{"compound": "orthorhombic NiSn8Y4", "space_group": "Pmm2, #25", "method": "r²SCAN", "Y 4d electron count per atom (filled states)": 2.2, "Y 4d-band center vs. EF (occupied states) [eV]": -2.17, "Ni 3d electron count per atom (filled states)": 8.9, "Ni 3d-band center vs. EF (occupied states) [eV]": -2.16, "Sn 5s electron count per atom (filled states)": 1.4, "Sn 5s-band center vs. EF (occupied states) [eV]": -7.40}
{"compound": "orthorhombic Ag3CsGd2Se5", "space_group": "Cmcm, #63", "method": "r2SCAN+rVV10", "Cs 5p electron count per atom (filled states)": 6.0, "occupied Cs 5p band center relative to the valence band maximum [eV]": -8.25, "Ag 4d electron count per atom (filled states)": 9.8, "occupied Ag 4d band center relative to the valence band maximum [eV]": -3.77, "Gd 5d electron count per atom (filled states)": 1.9, "Gd 4f electron count per atom (filled states)": 7.1}
{"compound": "monoclinic Cl7CsPb3", "space_group": "C2/m, #12", "method": "r2SCAN+rVV10", "Cs 5p electron count per atom (filled states)": 6.0, "occupied Cs 5p band center relative to the valence band maximum [eV]": -6.48, "Pb 6s electron count per atom (filled states)": 2.0, "occupied Pb 6s band center relative to the valence band maximum [eV]": -5.92, "Pb 6p electron count per atom (filled states)": 1.2, "Cl 3p electron count per atom (filled states)": 5.5}
{"compound": "orthorhombic As4HfLa3", "space_group": "Cmmm, #65", "method": "r2SCAN+rVV10", "La 5d electron count per atom (filled states)": 2.0, "La 4f electron count per atom (filled states)": 0.2, "La 4f-band center vs. EF (occupied states) [eV]": -1.98, "Hf 5d electron count per atom (filled states)": 2.7, "As 4s electron count per atom (filled states)": 1.5, "As 4s-band center vs. EF (occupied states) [eV]": -10.62}